DFT results

When MoPt2 (Cmcm) is calculated with DFT (r2SCAN), the electronic density of states at the Fermi level N(EF) is 0.69 per eV per atom.

We ran DFT (r2SCAN) on Li7V5S12 (P-1, triclinic) and found that its largest site-resolved magnetic moment is 1.69 μB, its saturation magnetization is 0.24 T and its E(lowest non-FM order) − E(FM) is 5 meV per magnetic atom.

We ran r²SCAN+rVV10 on C3H6N8 (P-1) and found that its CBM effective mass is 11.00 mₑ.

We ran DFT (r2SCAN) on Zr3Ni2PdZn3 (P-62m, hexagonal) and found that its electric field gradient Vzz at Zr is -2.46 ×10²¹ V/m², its EFG asymmetry parameter η at the Zr site is 0.55, its magnitude of CQ(Zr) is 10.5 MHz, its highest-frequency Zr NQR line is 2.99 MHz, its electric field gradient Vzz at Ni is 6.53 ×10²¹ V/m² and its EFG asymmetry parameter η at the Ni site is 0.00.

When In2GaAlP4 (Pm) (-1% uniaxial strain along [010]) is calculated with hybrid DFT (HSE06), the lowest optical-branch frequency at the BZ center (negative for an imaginary mode) is 58.21 cm-1.

When Nb2P4O15 (P-1, triclinic) is calculated with DFT (r2SCAN), the first-neighbor distance r(P–O) is 1.47 angstrom and the first-neighbor distance r(Nb–O) is 1.69 angstrom.

We ran HISS on BaAs2N (C2/m, monoclinic) (remark: doubtful) and found that its computed band-gap energy is 0.52 eV.

We ran DFT (r2SCAN) on Nb5Se2S2 (C2/m, monoclinic) (remark: metallic, and in good metals electrons carry most of the heat) and found that its carrier thermal conductivity at 300 K according to the Wiedemann–Franz law is 7.2 W/(m·K), its Pugh's ductility index (B/G) is 2.02, its P-wave velocity VP is 5.55 km s⁻¹, its shear sound velocity is 3.03 km s⁻¹, its average sound speed v_avg is 3.38 km s⁻¹, its θ_Debye is 384 K and its theoretical minimum κL is 0.94 W/(m·K).